Crystal; Space group; Method; Remark; Result
triclinic Sr₁₂Co₁₀O₂₇; P1; DFT-r2SCAN; -; Curie Weiss temperature -350 K
CuSeO4·H2O; P-1; r2SCAN+U; -; Curie Weiss temperature 6.2 K
monoclinic Sr₂CoN₂; C2/m; DFT-r2SCAN; -; Curie Weiss temperature -820 K
RuO2; Pa-3; DFT-r2SCAN; The state that began with all its spins parallel has lost its moments, and lies 5.9 meV per spin above this order in r2SCAN, which is far less than parallel spins do in the model. So its spins don't follow the model, and none of these values can be relied on; "Curie Weiss temperature -679 K; magnon bandwidth 367 meV; fastest magnon speed 140 km/s"